r2SCAN run on BaB5O7F3 (Cmc21) finished: powder d = 0.80 pm/V, largest d with pump and harmonic polarised alike = 1.17 pm/V, Miller ratio = 0.346 pm/V
r2SCAN+rVV10 run on P3121 Te(10-10) on P-3m1 CaO2H2(0001) finished: work of separation = 0.23 J/m², shortest distance across = 2.71 Å, interface dipole = 0.61 eV
r2SCAN run on Y4C7 (P21/c) finished: shear modulus = 66 GPa, Young's modulus = 167 GPa
HSE06 run on beta-Si3N4 (P6_3/m), oxygen replacing nitrogen adjacent to magnesium replacing silicon (remark: the host may rearrange around Mg_Si–O_N(-3); the host may rearrange around O_N(-1)) finished: binding energy (positive if they attract) (Mg_Si(-2) + O_N(-1) → Mg_Si–O_N(-3)) = -0.51 eV